1. Lu-Ti-Co compound LuTi$_{2}$Co$_{3}$ [#123]: PBEsol volume of the conventional unit cell (6 atoms) 83.27 Å³
2. RbSr₂USe₅ [Immm]: r2SCAN+rVV10 volume of the conventional unit cell 600.3 Å³, number of formula units Z 2
3. GaSb$_{4}$P$_{2}$As$_{3}$ [#160]: PBEsol volume of the conventional unit cell (hexagonal axes) 917.6 Å³, number of atoms in the cell 30
4. Zr$_{10}$C$_{9}$ (zirconium carbide) [#15]: r2SCAN volume of the conventional unit cell 1050 Å³, number of formula units Z 4
5. GaAlInScO$_{6}$ [#146]: MACE-MPA-0 (machine-learned potential) volume of the conventional unit cell (hexagonal axes, 30 atoms) 327.0 Å³, volume per atom 10.90 Å³
6. MgTa$_{2}$O$_{6}$ (magnesium tantalate) [#150]: r2SCAN volume of the conventional unit cell 309.7 Å³, number of formula units Z 3, volume per atom 11.47 Å³
7. Be$_{2}$TeSe [#115]: rSCAN volume of the conventional unit cell 79.30 Å³, number of formula units Z 1, volume per atom 19.83 Å³
8. ScBeSiH [P3m1]: r2SCAN+rVV10 volume of the conventional unit cell 45.76 Å³, number of formula units Z 1
9. BaRuP (barium ruthenium phosphide) [#129]: MACE-MPA-0 (machine-learned potential) volume of the conventional unit cell 161.7 Å³, number of formula units Z 2
10. perovskite potassium copper trifluoride [#140]: r2SCAN+rVV10 volume of the conventional unit cell 260.2 Å³, number of atoms in the cell 20, volume per atom 13.01 Å³
11. NaAgO (sodium silver oxide) [#139]: PBE+D3(BJ) volume of the conventional unit cell (24 atoms) 412.1 Å³, volume per atom 17.17 Å³
12. Ta-Al compound TaAl [#65]: revTPSS volume of the conventional unit cell 65.56 Å³, number of formula units Z 2, volume per atom 16.39 Å³
13. Al$_{3}$GaPAs$_{3}$ [#8]: HSE06 volume of the conventional unit cell 356.8 Å³, number of formula units Z 2
14. Bi$_{2}$Te$_{3}$ (bismuth(III) telluride) [#166]: PBE+D3 volume of the conventional unit cell (hexagonal axes) 522.9 Å³, number of atoms in the cell 15
15. In$_{3}$AlAs$_{4}$ (indium aluminum arsenide) [#156]: PBEsol volume of the conventional unit cell 214.2 Å³, number of formula units Z 1
16. ordered CrSn$_{0.5}$Ge$_{0.5}$ [#26]: r2SCAN volume of the conventional unit cell (8 atoms) 143.0 Å³